Calculated properties

With GGA-PBEsol, we obtain for tetragonal Ga2Ir2Sc (I4/mmm) a cell volume V of 166.9 Å³ and a number of formula units Z of 2.
Calculations on tetragonal ZnCuSr2O4 (P4/mmm) with GGA-PBEsol yield a unit-cell volume of 124.5 Å³ and a number of atoms in the cell of 8.
Calculations on corundum-type Nb2Mg4O9 with r2SCAN+rVV10 yield a unit cell volume (30 atoms) of 319.2 Å³.
With MACE-MPA-0 (machine-learned potential), we obtain for tetragonal ordered Zr0.5Hf0.5N (P4/mmm) a volume of the conventional unit cell of 47.76 Å³, a number of atoms in the cell of 4 and a volume per atom of 11.94 Å³.
Calculations on ScMnRhPt (F-43m) with DFT-LDA yield a unit-cell volume (16 atoms) of 237.6 Å³.
With DFT-LDA, we obtain for rutile WO2 a unit cell volume (Z = 2) of 64.70 Å³.
With r2SCAN+D3(BJ), we obtain for LuScH2Br4 (P-6) a volume of the conventional unit cell of 483.1 Å³ and a number of atoms in the cell of 24.
With GGA-PBEsol, we obtain for AlB2-type TaB2 (P6/mmm) a volume of the unit cell of 27.16 Å³ and a number of atoms in the cell of 3.
With PET-OMat-S (machine-learned potential), we obtain for L21 GaFe2Mn (remark: not the ground state) a unit cell volume (16 atoms) of 184.6 Å³.
With GGA-PBEsol, we obtain for cubic SrVO3 (Pm-3m) a volume of the conventional unit cell (Z = 1) of 55.52 Å³.
Calculations on orthorhombic NbLi3S2Se2 (Cmm2) with r²SCAN yield a unit cell volume of 465.0 Å³, a number of atoms in the cell of 16 and a volume per atom of 29.06 Å³.
With AM05, we obtain for orthorhombic Nb4CN (Cmmm) a volume of the conventional unit cell of 165.9 Å³, a number of atoms in the cell of 12 and a volume per atom of 13.82 Å³.